Simulation summary

ordered ScSe0.25S0.75 (P6_3/mmc) was studied in DFT-r2SCAN, where its bulk modulus K equals 102 GPa.
The (10-10) surface of V3W (R-3m) was studied in DFT-PBEsol, where its γ_surf equals 3.22 J/m^2.